Simulation summary

Fr$_{2}$LiCeBr$_{6}$ (Fm$\bar{3}$m, No. 225)
functional: r²SCAN+U
V/N: 36.4 Å³/atom

Ti$_{10}$ON (P$\bar{1}$, No. 2)
functional: HSE06
V/N: 14.8 Å³/atom

LaPd$_{4}$Au (100) surface (F$\bar{4}$3m, No. 216)
functional: r2SCAN
surface energy σ: 1.30 J m⁻²

GaAs$_{0.622}$Sb$_{0.378}$ (F$\bar{4}$3m, No. 216), statistically disordered mixed crystal
functional: r²SCAN+rVV10
heat of formation: -0.33 eV/atom

amorphous HfO$_{2}$–crystalline Hf interface
functional: r2SCAN
remark: a learned potential made the glass
work function Φ of the detached electrode: 4.163 eV
unrelaxed work of separation: 4.254 J m⁻²

CsTl$_{2}$CaCl$_{5}$ (Immm, No. 71)
functional: HSE06
calculated direct band gap: 4.98 eV
calculated fundamental gap including spin–orbit effects: 4.64 eV
calculated minimum vertical band gap in the presence of SOC: 4.64 eV

HgTi3N2 (P63/mmc), (20-23) surface
functional: r2SCAN
surface energy σ: 1.82 J m⁻²

Y$_{2}$AgAuO$_{4}$ (P$\bar{6}$m2, No. 187)
functional: r2SCAN
shear modulus G: 29.4 GPa
elastic modulus (E): 81.4 GPa
Poisson's ratio: 0.39
theoretical density: 6.88 g/cm^3
modulus of hydrostatic compression: 117 GPa
elastic anisotropy (universal index): 6.7

ZnSnO$_{2}$ (C2/m, No. 12), holes
functional: r²SCAN + SOC
600 K Seebeck coefficient when doped to 1e+18 carriers per cubic centimeter: 778 μV K⁻¹
600 K Seebeck coefficient when doped to 1e+19 carriers per cubic centimeter: 580 μV K⁻¹
600 K Seebeck coefficient when doped to 1e+20 carriers per cubic centimeter: 382 μV K⁻¹
600 K Seebeck coefficient when doped to 1e+21 carriers per cubic centimeter: 187 μV K⁻¹

TaPt$_{9}$In$_{2}$ (P4/mmm, No. 123), neutral missing Pt atom, lattice site 2e, (x, y, z) = (0, 0.5, 0.5), at the Pt-rich chemical potential
functional: r2SCAN
formation energy: 1.04 eV

HfTiMnCo (P4mm, No. 99)
functional: r2SCAN
D(E$_{F}$) with spin-orbit interaction: 0.29 per eV per atom
cohesive energy with SOC: 4.86 eV/atom

CaIn$_{2}$SnO$_{6}$ (R3, No. 146), under biaxial strain of +1.5% in the (10$\bar{1}$0) plane, other dimensions fixed
functional: PBEsol
wavenumber of the lowest-lying optical phonon at the Brillouin zone centre (negative if imaginary): 125.2 cm-1
mean clamped-ion dielectric constant: 4.654
directionally averaged long-wavelength refractive index: 2.157

Cd$_{2}$HgTe$_{3}$ (100) surface (Cmc2$_{1}$, No. 36), film 13.8 angstroms in thickness
functional: r²SCAN+rVV10
surface ionisation energy: 5.39 eV

Zr$_{7}$Cr (Cmmm, No. 65), keeping the Ta$_{7}$Cr lattice
functional: r2SCAN
wavenumber of the lowest-lying optical phonon at the Brillouin zone centre (negative if imaginary): 64.23 cm-1

β-AgI
functional: r²SCAN+rVV10
elastic tensor component C$_{11}$: 37.1 GPa
elastic tensor component C$_{12}$: 30.0 GPa
elastic tensor component C$_{13}$: 28.0 GPa
elastic tensor component C$_{33}$: 42.8 GPa
elastic tensor component C$_{44}$: 3.4 GPa
measured: C11 = 29.3 GPa (β, single crystal, 298 K, constant electric field), C12 = 21.3 GPa (β, single crystal, 298 K, constant electric field), C13 = 19.6 GPa (wurtzite, 298 K), C33 = 35.4 GPa (wurtzite, 298 K), C44 = 3.73 GPa (β, single crystal, 298 K, constant electric field)

CrRuIr$_{4}$ (C2/m, No. 12)
functional: r2SCAN
V$_{zz}$(Cr): 0.95 ×10²¹ V/m²
quadrupole asymmetry parameter for chromium: 0.48
size of the Cr NMR quadrupolar coupling C$_{Q}$: 3.45 MHz
highest-frequency Cr NQR line: 1.79 MHz
V$_{zz}$(Ru): -3.29 ×10²¹ V/m²

non-crystalline SiAlON (26.5 at.% Si, 13.6 at.% Al, 32.9 at.% O and 27 at.% N)
functional: r²SCAN+rVV10
remark: a learned potential made the glass; this method failed its lab check; its conductivities tend to be low
thermal conductivity at 600 K from Allen-Feldman theory: 1.57 W/m·K

YAgAs (P63/mmc), on the lattice of YPdAs
functional: PBEsol
N(E) within ~0.2 eV of E$_{F}$: 0.567 states/eV per atom
direction-averaged ω$_{p}$: 3.936 eV
in-plane Drude plasma frequency: 3.543 eV
Drude plasma frequency for light polarized along c: 4.624 eV
direction-averaged resistivity scaling figure of merit (ρ$_{0λ}$): 14.83 10⁻¹⁶ Ω m²
bulk resistivity × MFP, basal plane: 19.51 10⁻¹⁶ Ω m²

Ti$_{5}$VPd$_{4}$ (P4/mmm, No. 123)
functional: r2SCAN
volume-normalised absorption cross-section of a small spherical particle in water over 400–700 nm: 16 μm²/μm³
volume-normalised absorption cross-section of a small spherical particle in water over 700–1350 nm: 4.8 μm²/μm³

Ca$_{4}$O$_{3}$S (I$\bar{4}$2m, No. 121), under an applied pressure of 12 GPa
functional: GLLB-SC
calculated smallest direct gap: 7.307 eV

CoAsTe (Pmn2$_{1}$, No. 31)
functional: PET-OMAD-S (machine-learned potential)
bulk modulus: 117 GPa

CoSi$_{2}$ (I4/mcm, No. 140)
functional: LDA
remark: doubtful: it includes the strain energy of another functional's geometry
heat of formation: -0.49 eV/atom
measured: CoSi2 (Fm-3m): formation enthalpy = -103 kJ/mol, or -0.357 eV/atom

Cu2HgSnTe2Se2 (C2), Al on Sn's site, in the growth that favours it most
functional: r²SCAN+rVV10 with HSE06 band edges
formation energy (E$_{F}$ = E$_{g}$/2): 0.57 eV

YMg2In3 (Cmmm)
functional: r2SCAN
bulk modulus: 55 GPa

KCaBr3 (Cmcm), -1.5% biaxial strain in the (001) plane
functional: PET-OMat-S (machine-learned potential)
remark: without LO-TO splitting
highest-frequency Γ mode without LO–TO splitting: 207 cm-1

Ir4Ge5 (P-4c2), Ge vacancy, site 8j at 0.2 0.34 0.44, in the growth that favours it most
functional: r²SCAN with HSE06 band edges
remark: further charges may be stable; The perfect crystal gains by a distortion that a defect or a carrier set off in another calculation, so it is probably unstable at 0 K, and these numbers are for the undistorted form
defect formation energy of the -4 charge state for E$_{F}$ at the valence band edge: 2.02 eV

Zr4PdGa (P4/mcc), (100) surface
functional: r2SCAN
vacuum work function: 3.68 eV

C$_{12}$H$_{22}$CaO$_{14}$ (C2, No. 5)
functional: r²SCAN+rVV10
effective mass of electrons: 5.70 m0

SrMg2Zn2Sn2 (R-3m)
functional: r2SCAN
ε$_{2}$ at 3 eV excluding the intraband (Drude) term: 20
ε$_{2}$ at 5 eV excluding the intraband (Drude) term: 2.6

ScNi$_{2}$In (Fm$\bar{3}$m, No. 225), neutral missing Sc atom, Sc-rich
functional: r2SCAN
energy of formation with atoms fixed at their unrelaxed positions: 3.72 eV

Cs$_{2}$Pb$_{2}$O$_{3}$ (R$\bar{3}$m, No. 166)
functional: HSE06
calculated E$_{g}$: 2.09 eV

C$_{14}$H$_{16}$CdN$_{2}$O$_{6}$S (C2/c, No. 15)
functional: r²SCAN+rVV10
occupation n_2p per N atom: 3.7
VBM-referenced center of mass of the occupied N 2p partial DOS: -4.23 eV
occupation n_1s per H atom: 0.6
VBM-referenced center of mass of the occupied H 1s partial DOS: -5.57 eV
occupation n_4d per Cd atom: 10
VBM-referenced center of mass of the occupied Cd 4d partial DOS: -6.48 eV